Computed values

formula; space group; functional; result
RbCaLu(CN2)F4; Pnma; r²SCAN; conventional cell volume (Z = 4) 690.4 Å³
NaZnN; P6₃/mmc; r²SCAN; "unit cell volume 81.06 Å³; number of atoms in the cell 6; volume per atom 13.51 Å³"
WCo₂; Fd3̄m; HSE06; unit cell volume (Z = 8) 301.1 Å³
KNaMg2F6; I4mm; r²SCAN; "unit cell volume 245.0 Å³; number of formula units Z 2"
BaNiZnBr₆; P312; GGA-PBEsol; unit cell volume (9 atoms) 264.6 Å³
Ca₂IrCuC; P4/mmm; HSEsol; "unit cell volume (5 atoms) 96.62 Å³; volume per atom 19.32 Å³"
HgIn; R3̄m; LDA; "unit-cell volume (hexagonal axes) 142.0 Å³; number of atoms in the cell 6"
Li2GeWS6; R3; GGA-PBEsol; "volume of the unit cell (hexagonal axes) 567.3 Å³; number of atoms in the cell 30"
KRuF₅; C2/m; r²SCAN; "unit cell volume (Z = 4) 440.7 Å³; volume per atom 15.74 Å³"
CsCl-type FeRh; -; LDA; "volume of the conventional unit cell 25.29 Å³; number of atoms in the cell 2"
TiPtSe₂Te₂; P3m1; rev-vdW-DF2; "conventional cell volume 144.7 Å³; number of atoms in the cell 6"
U₂Nb; P6/mmm; HSE06; "cell volume V 56.17 Å³; number of formula units Z 1; volume per atom 18.72 Å³"
TiCo6Al6; P6/mmm; SevenNet-l3i5 (machine-learned potential); "conventional cell volume (Z = 1) 165.8 Å³; volume per atom 12.75 Å³"
RhPt2; Immm; r²SCAN; "unit cell volume 89.52 Å³; number of formula units Z 2"
NiCu₂Al₂; Cm; GGA-PBEsol; "unit cell volume 121.6 Å³; number of atoms in the cell 10; volume per atom 12.16 Å³"
Ti₂RhPtZn₂; P6̄m2; r²SCAN; cell volume (Z = 1) 87.32 Å³
RbMo₂Br₄Cl₃; P2/c; r²SCAN+rVV10; "unit-cell volume (Z = 2) 546.0 Å³; volume per atom 27.30 Å³"
ordered RbBr₀.₇₅I₀.₂₅; Cmmm; BEEF-vdW; "cell volume V (16 atoms) 750.4 Å³; volume per atom 46.90 Å³"
N-Nb₂O₅; -; rev-vdW-DF2; unit cell volume (112 atoms) 1596 Å³
Hf4PtRh; P4/mmm; r²SCAN; "cell volume V 113.5 Å³; number of formula units Z 1"
Ba₂Zn₃Si; P6̄m2; PET-OMAD-S (machine-learned potential); "cell volume V (Z = 1) 160.2 Å³; volume per atom 26.70 Å³"
Mg₄TlAg₃; Im3̄m; RPBE; "unit cell volume (16 atoms) 332.4 Å³; volume per atom 20.77 Å³"
K₂ZnPb; Cmcm; r²SCAN+rVV10; "cell volume V 565.6 Å³; number of atoms in the cell 16"
Rb₂UO₂S₂; C2/m; r²SCAN+rVV10; unit cell volume (14 atoms) 342.4 Å³